Computed values

crystal, symmetry, system, method, remark, result
MgWRu2, P4/mmm, -, rSCAN, -, DOS within ~0.2 eV of E_F 0.358 states/eV per atom; average Fermi velocity 4.199 10⁵ m/s
WFeB, "Pnma, #62", (101) face, r²SCAN, -, E_vac − E_F 4.5 eV
VFe₄Pd₁₅, "P4/mmm, #123", -, r²SCAN, -, spontaneous magnetization 0.78 T; spin polarization at E_F -17 %
Sr₂BiAlTe₅, "Cmc2₁, #36", -, r2SCAN+rVV10, -, Bi 6s orbital occupancy per atom 2.0; centroid of the occupied Bi 6s PDOS (E_VBM = 0) -10.43 eV; Bi 6p orbital occupancy per atom 2.5; Al 3p orbital occupancy per atom 1.9; Te 5s orbital occupancy per atom 1.8; centroid of the occupied Te 5s PDOS (E_VBM = 0) -10.36 eV
ZnSnF₄, "P1̄, #2", -, r²SCAN, -, c_V(298 K) 0.514 kJ/(kg K)
MoFeAs2, Pmc21, -, r²SCAN, -, Mo 4d projected DOS at the Fermi level (states/eV per Mo atom) 0.94; Fe 3d projected DOS at the Fermi level (states/eV per Fe atom) 0.76; As 4s projected DOS at the Fermi level (states/eV per As atom) 0.022; As 4p projected DOS at the Fermi level (states/eV per As atom) 0.12
CaLaY₂In₄, "R3̄m, #166", -, r²SCAN, -, imaginary dielectric function ε_2 (interband only) at 0.5 eV 35; imaginary dielectric function ε_2 (interband only) at 0.75 eV 27; imaginary dielectric function ε_2 (interband only) at 1 eV 26; imaginary dielectric function ε_2 (interband only) at 1.25 eV 29; imaginary dielectric function ε_2 (interband only) at 1.5 eV 30; imaginary dielectric function ε_2 (interband only) at 2 eV 26
HfNiPd₂, "P4/mmm, #123", -, r²SCAN, -, DOS at the Fermi level (SOC included) 0.13 per eV per atom
LiTl₂RhBr₆, "P3̄m1, #164", -, r2SCAN+rVV10, -, Li-projected mean phonon frequency 255 cm-1; Tl-projected mean phonon frequency 32 cm-1; Rh-projected mean phonon frequency 196 cm-1; Br-projected mean phonon frequency 109 cm-1
K₂PtAs₂, "Cmcm, #63", p-type carriers, r2SCAN+SOC, "The undoped crystal's own electrons and holes change the coefficient by 10 μV/K or more up to 10¹⁸ per cm³ at 300 K, up to 10²⁰ at 600 K and up to 10²⁰ at 900 K, and the second set's often at heavier doping and lower temperature too. Those values hang on the gap, and on giving electrons and holes the same relaxation time. r2SCAN usually makes a gap too narrow. HSE06 gives these bands a gap of 0.86 eV", 600 K Seebeck coefficient when doped to 1e+18 carriers per cubic centimeter 59 μV K⁻¹; 600 K Seebeck coefficient when doped to 1e+19 carriers per cubic centimeter 156 μV K⁻¹; 600 K Seebeck coefficient when doped to 1e+20 carriers per cubic centimeter 253 μV K⁻¹; 600 K Seebeck coefficient when doped to 1e+21 carriers per cubic centimeter 54 μV K⁻¹
La₄Ni₂Zn₃, "P2/m, #10", "(101̄) face, Ni termination above La", r²SCAN, -, surface energy σ 0.8 J/m2
CsFe(SO₄)₂, "P3̄m1, #164", -, HSE, -, calculated energy gap 3.3 eV
Sr2Al3Ge, Pmm2, -, MS-B86bl, -, mean atomic volume 28 Å³/atom
Rb₂AcNp₂O₇, "P2₁, #4", -, r2SCAN+U, -, magnetic moment 0.0 Bohr magnetons per atom
Hf₂Pd₂In, "P4/mbm, #127", -, r²SCAN, -, magnetic moment 0.0 Bohr magnetons per atom
TiVMoAl, "F4̄3m, #216", -, r²SCAN, -, imaginary dielectric function ε_2 (interband only) at 3 eV 25; imaginary dielectric function ε_2 (interband only) at 5 eV 10
Sc₃RhPdPtGa₃, "P6̄, #174", -, r²SCAN, -, unscreened Drude plasma frequency ħω_p 3.09 eV; lowest plasmon energy 14.30 eV; solar absorptance at zero transmittance 46 %; visible light transmission (VLT) through a 10 nm film 23 %; width of the hyperbolic region 0.00 eV; mean interband ε″ (800–2500 nm) 33
K₂AcReN₄, "I4̄, #82", -, r²SCAN, -, ΔE_hull 26 meV/atom; E_coh 4.70 eV per atom; ρ_calc 5.45 g/cm^3; formation energy per atom including spin-orbit coupling -0.698 eV per atom
Th2U2Hf5P10, P-1, -, r²SCAN, -, mean atomic volume 22 Å³/atom
F-43m ZnS(100) on Cmce Bi2TeO6(010), -, -, r2SCAN+rVV10, -, work of interfacial separation 1.64 J/m2; shortest interatomic distance across the interface 2.00 angstrom; interface dipole 1.57 eV
Ba₄CoRe₂O₁₂, "R3̄m, #166", -, r2SCAN+U, -, Re–O nearest-neighbor distance 1.83 angstrom; Co–O nearest-neighbor distance 2.13 angstrom; Ba–O nearest-neighbor distance 2.82 angstrom
Sr2Zn2Ga3, C2/m, -, r²SCAN, -, second-order elastic constant C11 76.5 GPa; second-order elastic constant C12 16.6 GPa; second-order elastic constant C13 22.7 GPa; second-order elastic constant C22 101 GPa; second-order elastic constant C23 24.5 GPa; second-order elastic constant C33 88.9 GPa
Ni₂MnO₂(BO₃), "Pbam, #55", -, r2SCAN+U, -, calculated minimum direct band gap 1.25 eV
SmNiSi₃, "Cmmm, #65", -, r²SCAN, -, mean atomic volume 17 Å³/atom
elpasolite Cs2KScCl6, Fm-3m, -, HSE, -, "calculated direct gap E_g,dir 5.724 eV"
Bi₂Sb₂Te₃, "R3̄m, #166", 121Sb Mössbauer effect, r2SCAN+rVV10, -, Sb isomer shift relative to InSb -6.00 mm/s; EFG asymmetry parameter η at the Sb site 0.00
AgP₁₀, "P1̄, #2", -, r2SCAN+rVV10, -, ΔE_hull 4 meV/atom; E_coh 3.53 eV per atom; ρ_calc 2.90 g/cm^3
Ag7In, Fmmm, -, r²SCAN, -, mean atomic volume 18 Å³/atom
Sc₃Co₂Ge₃, "Cmcm, #63", "(010) face, NM calculation", GGA-PBEsol, -, surface energy σ 1.3 J/m2
Ag₃Sc(PO₄)₂, "C2/m, #12", -, HSE, -, calculated minimum direct band gap 3.43 eV; calculated band gap including spin-orbit coupling 3.29 eV
Zr₂NiZn₆, "P3̄m1, #164", -, r²SCAN, -, Zr 4d orbital occupancy per atom 3.7; centre of gravity of the occupied Zr 4d states with respect to the Fermi energy -1.79 eV; Ni 3d orbital occupancy per atom 9.0; centre of gravity of the occupied Ni 3d states with respect to the Fermi energy -1.93 eV; Zn 3d orbital occupancy per atom 9.9; centre of gravity of the occupied Zn 3d states with respect to the Fermi energy -7.48 eV
Mg2ZrIn3, Cmmm, -, r²SCAN, -, mean interband ε″ (800–2500 nm) 31